Formula, Symmetry, Method, Result
NbGa₂, "Cmcm, no. 63", DFT (r2SCAN), unit cell volume 194.4 Å³; number of atoms in the cell 12; volume per atom 16.20 Å³
Zn₅N₃, "P3̄m1, no. 164", DFT (r2SCAN), conventional cell volume (Z = 2) 210.1 Å³; volume per atom 13.13 Å³
LiFeW₃Cl₁₂, "P2, no. 3", r2SCAN+U+rVV10, volume of the unit cell 390.0 Å³; number of formula units Z 1
hexagonal lanthanum sesquioxide, -, DFT (r2SCAN), volume of the conventional unit cell 82.16 Å³; number of formula units Z 1; volume per atom 16.43 Å³
CuIn₃Se₅, "P1, no. 1", r2SCAN+rVV10, unit cell volume (9 atoms) 240.5 Å³
NbNi₃Se₅, "Pnma, no. 62", r2SCAN+rVV10, unit cell volume (36 atoms) 629.6 Å³; volume per atom 17.49 Å³
Mo₃Ru₄Ti, "I4/mmm, no. 139", DFT (r2SCAN), cell volume (Z = 2) 235.0 Å³
Heusler NbRu2Ga, Fm-3m, hybrid DFT (HSE06), unit cell volume 230.7 Å³; number of formula units Z 4
Ba₂CuTeO₆, "C2/m, no. 12", PBE0, cell volume V 568.8 Å³; number of atoms in the cell 40; volume per atom 14.22 Å³
La₂Cu₃Ga, "Pmm2, no. 25", DFT (r2SCAN), cell volume 128.2 Å³; number of formula units Z 1
PbGe, F-43m, DFT-PBEsol, unit cell volume 256.0 Å³; number of atoms in the cell 8; volume per atom 32.00 Å³
LiOsO3, Pnna, DFT (r2SCAN), unit-cell volume (20 atoms) 212.2 Å³
Al₂SSe₂, "Imm2, no. 44", rev-vdW-DF2, unit cell volume (10 atoms) 239.0 Å³
Ge₁₃C, "I4̄m2, no. 119", PET-OMAD-S (machine-learned potential), volume of the conventional unit cell 586.4 Å³; number of formula units Z 2
Ni₅Ir, "C2/m, no. 12", DFT (r2SCAN), unit cell volume 135.4 Å³; number of formula units Z 2
InGaSe₂, "R3m, no. 160", PBE+D3(BJ), "unit cell volume (hexagonal axes, 12 atoms) 321.7 Å³"
TiNiB₂, "Pnma, no. 62", DFT-PBE, cell volume 148.3 Å³; number of formula units Z 4; volume per atom 9.270 Å³
ScInSeTe₂, "R3̄m, no. 166", r2SCAN+D3(BJ), "cell volume (hexagonal axes, Z = 6) 854.7 Å³"
LiMg₄In, "Amm2, no. 38", DFT (r2SCAN), unit cell volume 259.9 Å³; number of atoms in the cell 12
SrCa₄Au₂O₈, "I4/mmm, no. 139", DFT (r2SCAN), unit cell volume (30 atoms) 408.0 Å³
SrBiMn₂O₆, "I4mm, no. 107", DFT (r2SCAN), cell volume V (20 atoms) 232.2 Å³
Fe2VSn, Fm-3m, DFT-PBE, cell volume V (16 atoms) 217.9 Å³
Pb₂SbPO₆, "Fm3̄m, no. 225", MACE-MPA-0 (machine-learned potential), conventional cell volume (40 atoms) 524.4 Å³
Ba₃Lu₂O₆, "I4/mmm, no. 139", DFT (r2SCAN), unit cell volume (22 atoms) 395.6 Å³; volume per atom 17.98 Å³
Al₃As₂Sb, "Imm2, no. 44", DFT-PBE, volume of the conventional unit cell (12 atoms) 309.0 Å³; volume per atom 25.75 Å³
ZnGa₃TiN₅, "C222₁, no. 20", DFT (r2SCAN), cell volume V 464.0 Å³; number of formula units Z 4; volume per atom 11.60 Å³
Ta₃NbN₄, "C2, no. 5", DFT-PBEsol, volume of the unit cell 170.5 Å³; number of formula units Z 2
NaH₆TeO₆F, "R3, no. 146", r2SCAN+rVV10, volume of the conventional unit cell (hexagonal axes) 408.6 Å³; number of atoms in the cell 45
rhombohedral antimony(III) iodide, -, DFT (r2SCAN), "conventional cell volume (hexagonal axes, 24 atoms) 1064 Å³"
In₂Al₄P₅Sb, "P3m1, no. 156", PET-MAD-S 1.6 (machine-learned potential), conventional cell volume 283.0 Å³; number of formula units Z 1
Li₂TaVO₆, "R3̄, no. 148", PET-OMAD-S (machine-learned potential), volume of the conventional unit cell (hexagonal axes) 294.3 Å³; number of atoms in the cell 30
PaNF2, Cmcm, r2SCAN+rVV10, unit-cell volume 251.2 Å³; number of atoms in the cell 16